Sc2Si (P63/mmc) was studied in SevenNet-l3i5 (machine-learned potential), where its ΔE<sub>f</sub> equals -0.6 eV/atom.
CoIrZnGe (F-43m, no. 216) was studied in DFT (r2SCAN), where its ΔE<sub>f</sub> equals -0.1 eV/atom.
CaMgSi<sub>3</sub> (Pmn2<sub>1</sub>, no. 31) was studied in DFT (r2SCAN), where its ΔE<sub>f</sub> equals -0.1 eV/atom.
CaFe2O4-type BaGd<sub>2</sub>O<sub>4</sub> was studied in hybrid DFT (HSE06), where its ΔE<sub>f</sub> equals -3.3 eV/atom.